Computed values

formula, space group, method, result
CsAg7Cd8, "P-31m, #162", r2SCAN+rVV10, unit cell volume 371.8 Å³; number of atoms in the cell 16
NaHoO2, R-3m, r2SCAN, "conventional cell volume (hexagonal axes, 12 atoms) 164.3 Å³"
Al2Ga3P2As3, "Cm, #8", PBEsol, unit cell volume 434.6 Å³; number of atoms in the cell 20
LiBrF6, "R-3m, #166", AM05, unit cell volume (hexagonal axes) 405.3 Å³; number of atoms in the cell 24
YN, "P-6m2, #187", WC, conventional cell volume (Z = 1) 28.98 Å³; volume per atom 14.49 Å³
cubic perovskite BaNbO3, "Pm-3m, #221", HSE03+SOC, unit-cell volume 67.99 Å³; number of formula units Z 1
V12Ge3P, "Pmmm, #47", r2SCAN, unit-cell volume 208.0 Å³; number of formula units Z 1
Hg5GaP2O, "P-1, #2", r2SCAN+rVV10, volume of the conventional unit cell (72 atoms) 1631 Å³
XeF2, I4/mmm, r2SCAN+D3(BJ), unit cell volume 125.3 Å³; number of atoms in the cell 6
TiSnPtS6, "R3, #146", r2SCAN+D3(BJ), cell volume V (hexagonal axes) 561.1 Å³; number of formula units Z 3; volume per atom 20.78 Å³
MgHfN2, "R-3m, #166", MACE-MPA-0+D3(BJ) (machine-learned potential), conventional cell volume (hexagonal axes) 131.1 Å³; number of atoms in the cell 12; volume per atom 10.93 Å³
SrMnP2O7, "P2_1/c, #14", r2SCAN+U, unit-cell volume 579.9 Å³; number of atoms in the cell 44